Simulation summary

Q: What does r2SCAN meta-GGA give for ordered Cd0.5Zn0.5S [Pmc21, No. 26] (absolute temperature 300 K)?
A: The cubic forces at classical thermal displacements percent of harmonic is 22, the four phonon percent of heat carrying phonons scattering is 23 and the tunnelling percent of conductivity is 1.

Q: What does r2SCAN meta-GGA give for Ba3MgTa2O9 [P-3m1, No. 164] (absolute temperature 600 K)?
A: The cubic forces at classical thermal displacements percent of harmonic is 19, the four phonon percent of heat carrying phonons scattering is 11 and the tunnelling percent of conductivity is 19.

Task: estimate the r2SCAN meta-GGA result for SrYO(BO3) [Pnma, No. 62] (absolute temperature 300 K).
Answer: cubic forces at classical thermal displacements percent of harmonic 14, four phonon percent of heat carrying phonons scattering 14 and tunnelling percent of conductivity 10

Task: estimate the r²SCAN+U result for Ruddlesden–Popper Ca3Mn2O7 [Cmc21, No. 36] (absolute temperature 600 K).
Answer: cubic forces at classical thermal displacements percent of harmonic 20, four phonon percent of heat carrying phonons scattering 15 and tunnelling percent of conductivity 36

Q: What does r2SCAN meta-GGA give for SrAl2O(BO3)2 [R-3c, No. 167] (absolute temperature 300 K)?
A: The cubic forces at classical thermal displacements percent of harmonic is 14.

Q: What does r²SCAN+rVV10 give for Ba3InSe4Br [I4/mcm, No. 140] (absolute temperature 300 K)?
A: The cubic forces at classical thermal displacements percent of harmonic is 21, the four phonon percent of heat carrying phonons scattering is 24 and the tunnelling percent of conductivity is 38.

Task: estimate the r2SCAN meta-GGA result for LiHoP4O12 [C2/c, No. 15] (absolute temperature 600 K).
Answer: cubic forces at classical thermal displacements percent of harmonic 18, four phonon percent of heat carrying phonons scattering 22 and tunnelling percent of conductivity 33

Q: What does r2SCAN meta-GGA give for ordered PtSe0.25S0.75 [P-4m2, No. 115] (absolute temperature 600 K)?
A: The cubic forces at classical thermal displacements percent of harmonic is 19, the four phonon percent of heat carrying phonons scattering is 14 and the tunnelling percent of conductivity is 1.

Task: estimate the r²SCAN+U result for Sr6MnIn(BO3)6 [P-1] (at 300 K).
Answer: cubic forces at classical thermal displacements percent of harmonic 14, four phonon percent of heat carrying phonons scattering 5 and tunnelling percent of conductivity 16

Q: What does r²SCAN+rVV10 give for BaLa2Se4 [I-42d, No. 122] (absolute temperature 600 K)?
A: The cubic forces at classical thermal displacements percent of harmonic is 22, the four phonon percent of heat carrying phonons scattering is 11 and the tunnelling percent of conductivity is 29.

Task: estimate the r²SCAN+rVV10 result for Sr2Ca2BiSbO [I4mm] (at 300 K).
Answer: cubic forces at classical thermal displacements percent of harmonic 16, four phonon percent of heat carrying phonons scattering 12 and tunnelling percent of conductivity 3

Q: What does r²SCAN+rVV10 give for chalcopyrite In0.5Ga0.5Sb (absolute temperature 300 K)?
A: The cubic forces at classical thermal displacements percent of harmonic is 18, the four phonon percent of heat carrying phonons scattering is 16 and the tunnelling percent of conductivity is 1.